DFT results

When Mg10N (space group P-3m1) is calculated with PBEsol, the 300 K nanowire resistivity for a square cross section 8 nm on a side is 15.8 μΩ-cm.